crystal	space group	method	result
MgKCl₃	Pm3̄m	r2SCAN+rVV10	unit-cell volume (5 atoms) 120.2 Å³
portlandite CaO₂H₂	-	MACE-MPA-0 (a learned potential that was trained on PBE), at its own relaxed structure and not DFT's	unit-cell volume 57.65 Å³; number of formula units Z 1
ZrCa₁₁C₂₄	C2/m	r2SCANh	unit cell volume 2258 Å³; number of atoms in the cell 144
Pb2BiNbO6	C2/m	hybrid DFT (HSE06)	volume of the unit cell 299.5 Å³; number of atoms in the cell 20
Ga₂AsSb	R3m	DFT (PBEsol)	cell volume (hexagonal axes) 614.0 Å³; number of formula units Z 6; volume per atom 25.58 Å³
AuCaBaP	F4̄3m	PET-OMAD-S (machine-learned potential)	unit-cell volume (Z = 4) 410.7 Å³
AlTlSSe	Pm	vdW-DF2	unit cell volume 239.6 Å³; number of atoms in the cell 8; volume per atom 29.95 Å³
LiC₂Se₂	C2/m	hybrid DFT (HSE06)	volume of the unit cell (Z = 4) 433.9 Å³
Sc₆NaSiBr₁₂	R3̄	DFT (r2SCAN)	volume of the unit cell (hexagonal axes) 1663 Å³; number of atoms in the cell 60
ZnSrGe₂	Cmcm	DFT (r2SCAN)	unit cell volume 353.9 Å³; number of formula units Z 4
NiCO3	R-3c	rev-vdW-DF2	conventional cell volume (hexagonal axes) 268.8 Å³; number of formula units Z 6
Al₅NbTi₆	P2/m	DFT (PBEsol)	unit cell volume (12 atoms) 192.2 Å³; volume per atom 16.02 Å³
Y₁₃BaK₁₂SbS₂₅	P1	DFT (r2SCAN)	volume of the unit cell (52 atoms) 1369 Å³
Nb3WO8	P2/m	DFT (PBE)	unit cell volume (Z = 1) 142.5 Å³
AlMgCuTe₃	P2₁	r2SCAN+rVV10	unit cell volume (24 atoms) 697.2 Å³
Sn₂Al₃CuCa₃	P6̄2m	DFT (r2SCAN)	unit-cell volume (9 atoms) 204.0 Å³